Simulation summary

| compound | symmetry | system | method | remark | result | measured |
|---|---|---|---|---|---|---|
| Nb5Te4 | I4/m | +3% uniaxial strain along [001], other dimensions held | r2SCAN meta-GGA | doubtful: the average over energy may be far from the value at the Fermi level itself, and can even change the other way | average DOS within approximately ±0.2 eV of the Fermi level 0.612 states/eV per atom | - |
| RuTiTe | F-43m | - | r2SCAN meta-GGA | - | Fröhlich polaron constant α of conduction electrons 0.372; conduction-band polaron binding energy 14 meV; electron polaron effective mass 0.70 m0; α_h 0.447; binding energy of the hole polaron 17 meV; polaron effective mass m_p* (holes) 0.93 m0 | - |
| alpha-B | - | -1.6% uniaxial strain along [11-20] | HSE03 | - | computed lowest direct band-gap energy E_dir 2.126 eV; hole effective mass m_h* harmonically averaged over directions 0.266 m0 | B (amorphous): smallest direct gap 2.08 eV (298 K, onset of direct absorption, tentative assignment, 0.37 um film, optical absorption); unstrained B (β-rhombohedral, R-3m): hole mass 1.8 m_e |
| CuAuV2 | P4/mmm | - | vdW-DF-cx | - | average DOS within approximately ±0.2 eV of the Fermi level 1.105 states/eV per atom; ⟨v_F⟩ 3.081 10⁵ m/s | - |
| PbHgNaSb | F-43m | - | MACE-MPA-0 (machine-learned potential) | - | incompressibility 29 GPa | - |
| Sn4Ga2Pt2SrBa | Amm2 | - | r2SCAN meta-GGA | - | average distance between Sr and its 17 nearest neighbours 3.623 Å | - |
| Ni2Ta3Zr | Fmm2 | - | r2SCAN meta-GGA | - | per-atom electron population of the occupied Zr(4d) states 3.2; Zr 4d-band center vs. E_F (occupied states) -2.17 eV; per-atom electron population of the occupied Ta(5d) states 4.0; Ta 5d-band center vs. E_F (occupied states) -2.06 eV; per-atom electron population of the occupied Ni(3d) states 8.7; Ni 3d-band center vs. E_F (occupied states) -2.74 eV | - |
| SnMnZr | P63/mmc | - | r2SCAN meta-GGA | - | dip position in the reflection spectrum 400 nm; reflectance at the dip 43 % | - |